Computed values

MnFeNi4 [C2/m, #12]; DFT (r2SCAN) (remark: metallic, and in good metals electrons carry most of the heat); B/G 2.36; vl 5.82 km/s; vt 3.03 km/s; average sound speed v_avg 3.39 km/s; Debye temperature θD 450 K; minimum lattice contribution to the thermal conductivity 1.3 W m-1 K-1
Y4SbSe2 [Cmcm, #63]; r²SCAN+rVV10 (remark: metallic, and in good metals electrons carry most of the heat); B/G 2.60; vl 4.47 km/s; vt 2.25 km/s; average sound speed v_avg 2.53 km/s; Debye temperature θD 253 K; minimum lattice contribution to the thermal conductivity 0.56 W m-1 K-1
Ni5SiSe2 [I4/mmm, #139]; r²SCAN+rVV10 (remark: metallic, and in good metals electrons carry most of the heat); B/G 1.34; vl 4.22 km/s; vt 2.58 km/s; average sound speed v_avg 2.85 km/s; Debye temperature θD 353 K; minimum lattice contribution to the thermal conductivity 0.90 W m-1 K-1
Zr2Pt2GaSb [I-42d, #122]; DFT (r2SCAN); B/G 2.25; vl 4.78 km/s; vt 2.52 km/s; average sound speed v_avg 2.82 km/s; Debye temperature θD 306 K; minimum lattice contribution to the thermal conductivity 0.72 W m-1 K-1
MgHgS2 [P-4m2, #115]; DFT (r2SCAN); B/G 3.40; vl 4.07 km/s; vt 1.87 km/s; average sound speed v_avg 2.11 km/s; Debye temperature θD 217 K; minimum lattice contribution to the thermal conductivity 0.52 W m-1 K-1
Sc2Ir2Ga3 [C2/m, #12]; DFT (r2SCAN) (remark: metallic, and in good metals electrons carry most of the heat); B/G 2.38; vl 4.66 km/s; vt 2.42 km/s; average sound speed v_avg 2.71 km/s; Debye temperature θD 314 K; minimum lattice contribution to the thermal conductivity 0.80 W m-1 K-1
GaPSe2S2 [C2, #5]; r²SCAN+rVV10; B/G 1.53; vl 3.75 km/s; vt 2.22 km/s; average sound speed v_avg 2.45 km/s; Debye temperature θD 253 K; minimum lattice contribution to the thermal conductivity 0.55 W m-1 K-1
Cu2Se [C2/m, #12]; r²SCAN+rVV10; B/G 2.61; vl 3.26 km/s; vt 1.64 km/s; average sound speed v_avg 1.84 km/s; Debye temperature θD 216 K; minimum lattice contribution to the thermal conductivity 0.57 W m-1 K-1 [experimental value: Cu2Se (α, Fm-3m): Debye temperature 235 K]
KEuPS4 [Pnma, #62]; r²SCAN+rVV10; B/G 3.07; vl 3.20 km/s; vt 1.53 km/s; average sound speed v_avg 1.72 km/s; Debye temperature θD 175 K; minimum lattice contribution to the thermal conductivity 0.41 W m-1 K-1
Na2BO2(OH) [Pnma, #62]; DFT (r2SCAN); B/G 3.45; vl 5.50 km/s; vt 2.52 km/s; average sound speed v_avg 2.84 km/s; Debye temperature θD 386 K; minimum lattice contribution to the thermal conductivity 1.2 W m-1 K-1
Tm5Ir3 [P63/mcm]; DFT (r2SCAN) (remark: metallic, and in good metals electrons carry most of the heat); B/G 3.02; vl 3.28 km/s; vt 1.57 km/s; average sound speed v_avg 1.77 km/s; Debye temperature θD 188 K; minimum lattice contribution to the thermal conductivity 0.46 W m-1 K-1
AuCrSe2 [R-3m]; DFT (r2SCAN); B/G 2.95; vl 3.69 km/s; vt 1.78 km/s; average sound speed v_avg 2.00 km/s; Debye temperature θD 211 K; minimum lattice contribution to the thermal conductivity 0.51 W m-1 K-1